Computed values

RS-DDH predicts that KLaO2 (R3m, no. 160) has a calculated lowest direct band-gap energy E_dir of 6.420 eV.
r2SCAN+rVV10 with HSE06 band edges predicts that a Te monovacancy in NiAs-type magnesium telluride (remark: further charges may be stable) has an unpaired electron number in the q = +2 state of 0.00 and an unpaired electron number in the q = +1 state of 1.
r2SCAN+U and HSE06 gives Cr4OF11 (P1, no. 1) a highest infrared-active longitudinal optical mode frequency of 706 cm-1.
r2SCAN predicts that Rb3MgCd2F9 (P-3m1, no. 164) has a mean Bader basin volume V_Bader of Rb of 23.8 Å^3, a mean Bader basin volume V_Bader of Mg of 4.5 Å^3, a mean Bader basin volume V_Bader of Cd of 13.6 Å^3 and a mean Bader basin volume V_Bader of F of 14.8 Å^3.